barium osmium antimonide (BaOs4Sb12) in No. 204 / r²SCAN / magnetic moment 0.00 μB/formula unit
strontium cadmium aluminum fluoride (SrCdAlF7) in No. 64 / r²SCAN / magnetic moment 0.00 μB/formula unit
sodium terbium oxide (NaTbO2) in No. 141 / HSE (remark: other calculations of this phase find no net moment) / magnetic moment 6.0 μB/formula unit
silver magnesium indium sulfide (Ag2MgIn2S5) in No. 20 / r²SCAN / magnetic moment 0.00 μB/formula unit
CaO6Pb2Te in No. 146 / HSE / magnetic moment 0.00 μB/formula unit
strontium ruthenium oxide (SrRuO3) in No. 74 / HSE03 / magnetic moment 2.0 μB/formula unit
iron cobalt nickel boride (FeCoNi2B2) in No. 42 / GGA-PBE / magnetic moment 3.23 μB/formula unit
gallium vanadium oxide (GaVO4) in No. 63 / r²SCAN / magnetic moment 0.00 μB/formula unit
Gd-Rh-Ir compound Gd2Rh3Ir in No. 166 / r²SCAN / magnetic moment 14.05 μB/formula unit
arsenopyrite AsFeS / r²SCAN / magnetic moment 0.00 μB/formula unit
Li2UNbO6 in P21/c / r2SCAN+U / magnetic moment 0.00 μB/formula unit
Ca-Ni-Al compound CaNi2Al3 in No. 191 / r²SCAN / magnetic moment 0.00 μB/formula unit
KSbTe2 in No. 15 / r2SCAN+rVV10 / magnetic moment 0.00 μB/formula unit
Ti2FeCoSb2 in I-42d / WC / magnetic moment 0.67 μB/formula unit
barium tin oxide (Ba7Sn3O2) in No. 65 / r²SCAN / magnetic moment 0.00 μB/formula unit
copper beryllium boride (CuBe2B) in No. 62 / r²SCAN / magnetic moment 0.00 μB/formula unit
calcium iridium silicide (Ca2IrSi) in No. 160 / r2SCAN+rVV10 / magnetic moment 0.00 μB/formula unit
Fe-Ni compound FeNi in No. 166 / vdW-DF-cx / magnetic moment 3.13 μB/formula unit
CsPS4Zn in No. 23 / r2SCAN+rVV10 / magnetic moment 0.00 μB/formula unit
Cd4STe3 in No. 25 / HSE06+D3 / magnetic moment 0.00 μB/formula unit
La2Si3O9 in P63/m / r²SCAN / magnetic moment 0.00 μB/formula unit
Zr-Be-Al compound ZrBe4Al8 in No. 139 / r²SCAN / magnetic moment 0.00 μB/formula unit
Cu16MnS32Sn8Zn7 in No. 82 / r²SCAN (remark: the magnetic order is undecided) / magnetic moment 5.00 μB/formula unit
gadolinium iron carbide (GdFeC2) in No. 38 / r²SCAN (remark: other calculations of this phase find no net moment) / magnetic moment 8.89 μB/formula unit
ReCuAl in P4/nmm / r2SCAN+rVV10 / magnetic moment 0.00 μB/formula unit
lithium manganese oxide (Li3Mn8O16) in No. 6 / r2SCAN+U / magnetic moment 23.00 μB/formula unit
CuGaSnS4 in P4122 / r2SCAN+rVV10 / magnetic moment 0.00 μB/formula unit
EuIn14SiTe8Se16 in P1 / r2SCAN+rVV10 (remark: the magnetic order is undecided) / magnetic moment 6.99 μB/formula unit
calcium yttrium iron oxide (CaYFe2O5) in No. 123 / HSE12s (remark: another spin order may be lower) / magnetic moment 9.0 μB/formula unit
lutetium platinum aluminum germanide (Lu3PtAl3Ge2) in No. 189 / r²SCAN / magnetic moment 0.00 μB/formula unit
NaCu4Te3 in P-6m2 / r²SCAN / magnetic moment 0.00 μB/formula unit
barium ruthenium cadmium oxide (Ba2RuCdO6) in No. 12 / GGA-PBEsol / magnetic moment 2.0 μB/formula unit